* Pt$_4$Ni$_3$Ti (space group I4/mmm): r2SCAN meta-GGA ħω_p (intraband, unscreened) 3.70 eV, smallest principal Drude plasma energy ħω_p 3.07 eV, position of the lowest plasmon resonance 22.71 eV, −ε′/ε″ (633 nm) 0.11, α$_s$ (opaque sample) 33 %, T$_{lum}$ (film thickness 10 nm) 13 %
* Zn$_6$Ir$_2$Mg, (11$\bar{2}$0)-oriented slab, ~7 Å thick ({10-10} of the parent hexagonal lattice), outermost Zn replaced by Cd: HSE06 hybrid DFT electronic DOS in a window of about ±0.2 eV centered on the Fermi energy 0.337 states/eV per atom
* 2H-MoSe$_2$, Fe$_\text{Mo}$: r²SCAN+rVV10 with HSE06 band edges zero-phonon transition energy for hole capture by the q = -1 defect 0.75 eV, Franck–Condon shift for hole capture at charge -1 0.05 eV, free-to-bound emission peak (radiative hole capture, initial q = -1) 0.70 eV, emission linewidth at 300 K for hole capture by the -1 charge state 0.12 eV
* PuAuRbS$_3$ (space group Cmcm): HSE06 hybrid DFT calculated direct gap E$_g$^dir 1.43 eV
* SnP$_2$N$_4$ (space group Cmm2): r2SCAN meta-GGA DOS effective mass m$_d$* of the conduction band 2.6 m₀, 300 K effective density of conduction-band states N$_C$ 1e+20 cm⁻³, gap to the next-higher conduction band 0.01 eV, hole effective mass m$_p$* 2.4 m₀, hole DOS mass m$_{dh}$ 5.5 m₀, effective density of states in the valence band at 300 K 3.2e+20 cm⁻³
* BaAm2Si2S8 (space group Cc): r2SCAN meta-GGA minimum Si–S interatomic distance 2.11 angstrom, minimum Am–S interatomic distance 2.77 angstrom, minimum Ba–S interatomic distance 3.05 angstrom
* GaMg$_2$Sc (space group P4/mmm): r2SCAN meta-GGA absolute value of eQV_zz/h at the magnesium nucleus 4.58 MHz, highest ν$_{NQR}$(Mg) 1.32 MHz, electric field gradient V$_{zz}$ at Ga 5.67 ×10²¹ V/m², electric field gradient asymmetry η at the gallium nucleus 0.00, absolute value of eQV_zz/h at the gallium nucleus 23.4 MHz, highest ν$_{NQR}$(Ga) 11.7 MHz
* alpha-SnSe, +0.8% uniaxial strain parallel to [100]: r²SCAN+rVV10 frequency of the lowest Γ-point optical mode (negative values denote imaginary frequencies) 32.09 1/cm
* SrO$_2$ (space group I4/mmm): r2SCAN meta-GGA E$_{hull}$ 9 meV atom⁻¹, cohesive energy (E$_{coh}$) 4.58 eV atom⁻¹, crystal density 4.76 g/cm3 [experimental value: density 4.78 g/cm³]
* Sc3GaO (space group Cmcm): r2SCAN meta-GGA ħω_p (intraband, unscreened) 3.26 eV, smallest principal Drude plasma energy ħω_p 1.85 eV, position of the lowest plasmon resonance 14.30 eV, α$_s$ (opaque sample) 51 %, T$_{lum}$ (film thickness 10 nm) 34 %, spectral width of the hyperbolic regime 0.00 eV
* BaTe$_3$S$_6$ (space group Cmc2$_1$): HSE06 hybrid DFT calculated E$_g$ 1.08 eV
* β-GaS, F$_\text{S}$: HSE06 hybrid DFT transition level ε(+1/0) measured from the VBM 1.30 eV, transition level ε(+1/0) measured down from the CBM 1.03 eV, transition level ε(0/-1) measured from the VBM 1.44 eV, transition level ε(0/-1) measured down from the CBM 0.89 eV
* Rh$_3$BaGe$_2$ (space group P6/mmm): r2SCAN meta-GGA dominant Raman mode frequency 196 1/cm
* Cmc21 MoP2(010) on P63/mmc Ru(10-11), fit 2: r²SCAN+rVV10 ideal work of separation 3.72 J/m^2, minimum interfacial distance 2.18 angstrom, Φ(film) − Φ(substrate) -0.110 eV
* GaZnLa (space group Ima2): DFT (PBEsol) bulk modulus K 63 GPa
* Al$_2$GaTi (space group I4/mmm): r²SCAN, from the optical spectrum Drude plasma energy ħω_p 4.59 eV
* Hf$_3$Ba$_2$O$_8$ (space group C2/m): GW (G0W0@r²SCAN) calculated E$_g$ 6.35 eV
* non-crystalline silicon-nitrogen-oxygen (40 at.% Si, 40 at.% N and 20 at.% O), Pd$_\text{Si}$, average over sites: HSE06 hybrid DFT (remark: this method missed its lab check in oxides; a learned potential made the glass; only 3 of 6 sites gave a value) vertical charge transition level below the CBM, charge 0 to +1 5.02 eV
* orthorhombic PtGe, (001) in-plane biaxial strain of +1.5%: DFT (PBEsol) (remark: without LO-TO splitting) highest phonon wavenumber at q = 0 (without LO–TO splitting) 245 1/cm
* triclinic WO$_3$ (space group P$\bar{1}$): r2SCAN meta-GGA clamped-ion dielectric permittivity ε(∞) 5.30, ionic contribution to the dielectric constant 32.9, refractive index (RI) 2.30, birefringence 0.274, sub-bandgap reflectance 0.156, optical polarizability 7.53 Å³ per formula unit [experimental value: WO3 (P21/c): electronic permittivity 5 (300 K), refractive index 2.3, size of the birefringence 0.42 (single crystal, 298 K, maximum birefringence, modified Chaulnes method)]
* Ni$_2$AgIO$_6$ (space group R3): PBE0 (remark: not the ground state) highest spin magnetic moment among all atomic sites 1.778 μ_B
* Pa$_4$BaO$_{10}$ (space group I4/mmm): r2SCAN meta-GGA electronic DOS at the Fermi energy 0.30 per eV per atom
* Ce3RuSn6 (space group Cmcm, no. 63): r2SCAN meta-GGA magnitude of m$_s$(Ce) with SOC 0.98 μ_B
* Cd$_2$Sr$_2$KSb$_3$ (space group Pnma): r²SCAN+rVV10 stiffness matrix element C$_{11}$ 63.3 GPa, stiffness matrix element C$_{12}$ 18.2 GPa, stiffness matrix element C$_{13}$ 17.5 GPa, stiffness matrix element C$_{22}$ 77.3 GPa, stiffness matrix element C$_{23}$ 22.3 GPa, stiffness matrix element C$_{33}$ 64.2 GPa